KAg2InF6 [P21/c] by r2SCAN+SOC -> spin-splitting energy ΔE (VB) 0.00 meV, valence-band linear Rashba/Dresselhaus spin-splitting coefficient 0.00 eV Å, conduction-band spin splitting 0.00 meV, CB spin-splitting coefficient α 0.00 eV Å
FeNi2Te3 [P2_1/m, monoclinic] by r2SCAN+rVV10 -> electron occupation of the 3d subshell per nickel atom 8.9, centroid of the occupied Ni 3d PDOS (EF = 0) -2.11 eV, electron occupation of the 3d subshell per iron atom 6.6, centroid of the occupied Fe 3d PDOS (EF = 0) -3.29 eV, electron occupation of the 5s subshell per tellurium atom 1.9, centroid of the occupied Te 5s PDOS (EF = 0) -11.81 eV
SrCuP [P63/mmc] by DFT-r2SCAN (remark: without LO-TO splitting) -> highest optical phonon frequency at Γ 263 cm^-1
Cd2GeS4 [I-4, tetragonal] by DFT-PBEsol -> electron band mass 0.19 m_0